Calculated properties

formula; space group; system; method; work function [eV]; lab value
Y2C; -; (10-11) film, about 9 Å thick, with Sc for the outermost Y; GGA-PBEsol; 2.8; -
Li₂CoSi₃; P6₃/mmc; (112̄0) facet, no spin; r2SCAN meta-GGA; 4.3; -
Sc₃MnC₄; Immm; (001) facet; r2SCAN meta-GGA; 2.1; -
Fe3CoSi4; R3; (11-20) surface, ending in Si over FeSi; r2SCAN meta-GGA; 5.0; -
Y4AlN3; P63/mmc; (10-10) surface, ending in Y2AlN2 over Y4N2; r2SCAN meta-GGA; 3.4; -
HfCuGe₂; P4/nmm; (113) facet; r2SCAN meta-GGA; 4.2; -
BaAu₂GaAl; P4/nmm; (100) facet, 6.9 Å film; r2SCAN+SOC; 3.3; -
La₅ThAlGe₅; P2₁/m; (001) facet; GGA-PBEsol; 2.4; -
Cu₂RhSe₄; P2/m; (001) facet, 17.1 Å film; r2SCAN+D3(BJ)-ATM; 5.2; -
TiW₂; I4/mmm; (001) facet, 4.7 Å film; GGA-PBEsol; 3.8; -
ScMgAl₂; P4₂/mmc; (116) facet; r2SCAN+rVV10; 3.7; -
Co₃Ni₂Pd; C2/m; (131) facet; r2SCAN meta-GGA; 4.8; -
Ba3LaIr2O9; C2/c; (110) surface, ending in Ba2O (out of Ba2Ir2O) over O, half a plane of O, 2 Ir (out of Ba2Ir2O) and 2 O; r2SCAN meta-GGA; 2.5; -
Ti₂NbRh₃; P4/mmm; (110) facet, 6.2 Å film; HSEsol+SOC; 4.3; -
AlB2-type ErSi₂; -; (0001) facet, Er termination above 2 Si; r2SCAN meta-GGA; 3.7; -
Li₂PtAl; F4̄3m; (110) facet; r2SCAN meta-GGA; 3.9; -
NiInO₃; Pnma; (021) facet; r2SCAN meta-GGA; 6.1; -
SrTiVO₅; C2/c; (110) facet, O termination above SrV; r2SCAN meta-GGA; 3.7; -
Sr₂Ir; -; (110)-cut slab, about 8 Å thick, with Co for the outermost Ir; rev-vdW-DF2; 2.9; -
Mn₂Co₄AlSn; R3̄m; (112̄0) facet; r2SCAN meta-GGA; 4.6; -
Co₂Ni; -; (001)-cut slab, about 10 Å thick ({100} on the underlying cubic axes), with Rh for the outermost Co; HSEsol; 4.9; -
Y₃WB₇; Cmcm; (010) facet, 2 B termination above 2 Y; r2SCAN meta-GGA; 3.6; -
Zr3AlN; Cmcm; (001) surface, ending in ZrAl over Zr; r2SCAN meta-GGA; 3.9; -
ScHf₂Fe₃; P4/mmm; (001) facet, Fe termination above Hf; r2SCAN meta-GGA; 3.9; -
Ir₄Co₅; -; (110)-cut slab, about 11 Å thick ({100} on the underlying cubic axes), with Rh for the outermost Co; GGA-PBEsol; 5.4; -
body-centered cubic Rb; -; (211) facet, Rb termination above Rb; r2SCAN meta-GGA; 2.1; Rb (Im-3m): work function 2.17 eV (photoelectric threshold)
Zr₂Sb; I4/mmm; (100) facet, 10.2 Å film; HSE06 hybrid DFT; 3.5; -
Zr₂S; Pnnm; (110) facet, Zr termination above Zr and Zr; r2SCAN meta-GGA; 3.4; -
ScZrNi₂; Fm3̄m; (110) facet, 8.9 Å film; GGA-PBEsol; 3.6; -
YWN₂; Pnma; (103) facet; r2SCAN+rVV10; 3.9; -
Fe₃Ga₄; C2/m; (111̄) facet, FeGa termination above FeGa and Ga; r2SCAN meta-GGA; 4.1; -
Ta₅Si; Cmmm; (001) facet, 3 Ta termination above Ta₂Si; r2SCAN meta-GGA; 4.5; -